{"formula": "HfPtSi", "sg": "F-43m", "case": "at 2.5 GPa", "xc": "PET-MAD-S 1.6+D3(BJ) (machine-learned potential)", "average lattice thermal conductivity at 300 K [W/(m K)]": 35.80, "isotopically pure lattice thermal conductivity κ_pure at 300 K, averaged over x, y and z [W/(m K)]": 37.29}